Q: What does r2SCAN meta-GGA give for tetragonal Zr<sub>2</sub>Pd<sub>2</sub>Al in P4/mbm, tetragonal?
A: The states at the Fermi level is 0.56 per eV per atom.

Q: What does r2SCAN meta-GGA give for Ag2Au2Zn3 in C2/m?
A: The states at the Fermi level is 0.26 per eV per atom.

Task: estimate the r2SCAN meta-GGA result for rhombohedral Au<sub>2</sub>SbTe in R3m, rhombohedral.
Answer: states at the Fermi level 0.37 per eV per atom

Task: estimate the r2SCAN meta-GGA result for hexagonal Y<sub>3</sub>Mg<sub>3</sub>NiPt<sub>2</sub> in P-62m, hexagonal.
Answer: states at the Fermi level 0.85 per eV per atom

Q: What does r2SCAN meta-GGA give for AgZn5 in Amm2?
A: The states at the Fermi level is 0.20 per eV per atom.

Task: estimate the r²SCAN+U result for Ac2BiNiO6 in C2/m.
Answer: states at the Fermi level 0.13 per eV per atom

Q: What does r2SCAN meta-GGA give for hexagonal YCu<sub>2</sub>Sn in P6<sub>3</sub>/mmc, hexagonal?
A: The states at the Fermi level is 0.47 per eV per atom.

Task: estimate the r2SCAN meta-GGA result for monoclinic Zr<sub>3</sub>Ni<sub>7</sub>P<sub>4</sub> in C2/m, monoclinic.
Answer: states at the Fermi level 0.47 per eV per atom

Q: What does r2SCAN meta-GGA give for tetragonal CeZnGeO in P4/nmm, tetragonal?
A: The states at the Fermi level is 0.32 per eV per atom.

Q: What does r²SCAN+U+rVV10 give for monoclinic CsNiFe<sub>2</sub>Cl<sub>8</sub> in C2/m, monoclinic?
A: The states at the Fermi level is 0.66 per eV per atom.

Task: estimate the r2SCAN meta-GGA result for hexagonal EuZnSi in P6<sub>3</sub>/mmc, hexagonal.
Answer: states at the Fermi level 0.65 per eV per atom

Q: What does r2SCAN meta-GGA give for orthorhombic LaIr<sub>5</sub>P<sub>2</sub> in Immm, orthorhombic?
A: The states at the Fermi level is 0.40 per eV per atom.

Task: estimate the r2SCAN meta-GGA result for monoclinic NaMnFeS<sub>3</sub> in P2<sub>1</sub>/m, monoclinic.
Answer: states at the Fermi level 0.20 per eV per atom

Task: estimate the r2SCAN meta-GGA result for monoclinic MgTiAu<sub>6</sub> in C2/m, monoclinic.
Answer: states at the Fermi level 0.40 per eV per atom

Q: What does r2SCAN meta-GGA give for orthorhombic Ti<sub>2</sub>VIr<sub>3</sub> in Pmmm, orthorhombic?
A: The states at the Fermi level is 0.82 per eV per atom.

Task: estimate the r2SCAN meta-GGA result for hexagonal SrRh<sub>6</sub>Si<sub>3</sub>As in P-6m2, hexagonal.
Answer: states at the Fermi level 0.32 per eV per atom

Task: estimate the r2SCAN meta-GGA result for orthorhombic Ti<sub>3</sub>FeC in Cmcm, orthorhombic.
Answer: states at the Fermi level 0.62 per eV per atom

Q: What does r2SCAN meta-GGA give for monoclinic Ni<sub>2</sub>Pd<sub>8</sub>Zn in C2/m, monoclinic?
A: The states at the Fermi level is 0.77 per eV per atom.

Q: What does r²SCAN+U+rVV10 give for trigonal Mn<sub>3</sub>SeI<sub>7</sub> in P3m1, trigonal?
A: The states at the Fermi level is 0.63 per eV per atom.

Q: What does r²SCAN+rVV10 give for rhombohedral CsInH in R-3m, rhombohedral?
A: The states at the Fermi level is 0.020 per eV per atom.

Task: estimate the r2SCAN meta-GGA result for tetragonal FeCo<sub>2</sub>Ir in P4/mmm, tetragonal.
Answer: states at the Fermi level 0.66 per eV per atom

Task: estimate the r2SCAN meta-GGA result for tetragonal Ba<sub>5</sub>Ge<sub>3</sub>F in I4/mcm, tetragonal.
Answer: states at the Fermi level 0.64 per eV per atom

Task: estimate the r2SCAN meta-GGA result for monoclinic Sr<sub>2</sub>PtGa in P2<sub>1</sub>/m, monoclinic.
Answer: states at the Fermi level 0.51 per eV per atom

Q: What does r2SCAN meta-GGA give for orthorhombic GdRhSi in Pnma, orthorhombic?
A: The states at the Fermi level is 0.46 per eV per atom.